We ran PBEsol on the calcium zinc mercury arsenide Ca$_{4}$ZnHg$_{3}$As$_{4}$ (space group P1, No. 1) and found that its cell volume is 290.5 Å³ and its number of atoms in the cell is 12.
We ran r2SCAN on the lanthanum bismuth aluminum oxide LaBiAl$_{2}$O$_{6}$ (space group I-42m, No. 121) and found that its cell volume (20 atoms) is 216.0 Å³ and its volume per atom is 10.80 Å³.